Computed values

K2PuCl6 in C2/m was studied in r²SCAN+U, where its total spin moment equals 4.00 μB/formula unit.
BaCaPd₂O₅ in P2₁/m was studied in r2SCAN meta-GGA, where its total spin moment equals 0.00 μB/formula unit.
Within r²SCAN+U, BaCu(SO₄)₂ in P1̄ is found to have a total spin moment of 0.00 μB/formula unit.
SiTe₂ in P6₃/mmc was studied in vdW-DF3-opt2, where its total spin moment equals 0.00 μB/formula unit.
Mg₄CeNdSi₄ in I4/mmm was studied in HSE06 hybrid DFT (remark: another spin order may be lower), where its total spin moment equals 4.08 μB/formula unit.
Within r²SCAN+U, LiTl₃Mn₂Cl₉ in P3̄m1 is found to have a total spin moment of 9.0 μB/formula unit.
CeIn₃Cl₆ in P2₁/c was studied in r²SCAN+U, where its total spin moment equals 1.0 μB/formula unit.
Within DFT (PBEsol), BaMn2P2 in I4/mmm (remark: other calculations of this phase find no net moment) is found to have a total spin moment of 2.70 μB/formula unit.
Sr₂CrRuO₆ in Cmc2₁ was studied in r²SCAN+U, where its total spin moment equals 0.00 μB/formula unit.
Within PBE+U, AgMnV₂O₆ in Cmcm (remark: another spin order may be lower) is found to have a total spin moment of 6.0 μB/formula unit.
Within r²SCAN+rVV10, Cs₂K₅Au₃ in Cmc2₁ is found to have a total spin moment of 0.00 μB/formula unit.
Within r2SCAN meta-GGA, Co₆Cu₂AgAl₆ in Fmmm (remark: another spin order may be lower) is found to have a total spin moment of 8.17 μB/formula unit.
Within r2SCAN meta-GGA, PdPt2Ni8 in C2/m (remark: another spin order may be lower) is found to have a total spin moment of 7.34 μB/formula unit.
W₂O₅ in Cmcm was studied in r²SCAN+U, where its total spin moment equals 0.00 μB/formula unit.
Within r2SCAN meta-GGA, TaFe6P4 in P-6m2 is found to have a total spin moment of 0.00 μB/formula unit.
Within r²SCAN+rVV10, Bi7TiSb24Se48 in Cm (remark: the magnetic order is undecided) is found to have a total spin moment of 1.00 μB/formula unit.
Within r2SCAN meta-GGA, TlIn3I4 in Pm is found to have a total spin moment of 0.00 μB/formula unit.
Within r2SCAN meta-GGA, Mg2ZnIn in Fm-3m is found to have a total spin moment of 0.00 μB/formula unit.
Within r2SCAN meta-GGA, hexagonal CsMnF3 in P63/mmc is found to have a total spin moment of 0.00 μB/formula unit.
ilmenite NaSbO₃ in R3̄ was studied in optB86b-vdW, where its total spin moment equals 0.00 μB/formula unit.
Within r²SCAN+rVV10, Li3H2 in R-3m is found to have a total spin moment of 0.00 μB/formula unit.
Within r²SCAN+rVV10, Bi₂Ga₂Se₅ in P3̄m1 is found to have a total spin moment of 0.00 μB/formula unit.
Mg₂Zr₂Zn in I4/mmm was studied in r2SCAN meta-GGA, where its total spin moment equals 0.00 μB/formula unit.
Ti₂Nb₂AgCu₅ in P4mm was studied in r²SCAN+rVV10 (remark: another spin order may be lower), where its total spin moment equals 0.99 μB/formula unit.
CuCoO₂ in P6₃/mmc was studied in r²SCAN+U+rVV10, where its total spin moment equals 0.00 μB/formula unit.
Sr₂AlHO₃ in I4mm was studied in r2SCAN meta-GGA, where its total spin moment equals 0.00 μB/formula unit.
Nb₃SeS₃ in P2₁/m was studied in r²SCAN+rVV10, where its total spin moment equals 0.00 μB/formula unit.
Within r2SCAN meta-GGA, Ti₆C₃O₂ in C2/m is found to have a total spin moment of 0.00 μB/formula unit.
Within r2SCAN meta-GGA, SrCu₆Ga₆ in Immm is found to have a total spin moment of 0.00 μB/formula unit.
ScIrH6 in R-3m was studied in r2SCAN meta-GGA, where its total spin moment equals 0.00 μB/formula unit.
Within r²SCAN+rVV10, Cs₄Te₃S₃ in P1 is found to have a total spin moment of 0.00 μB/formula unit.
Na₂OsTaO₆ in P2₁/m was studied in r2SCAN meta-GGA, where its total spin moment equals 0.00 μB/formula unit.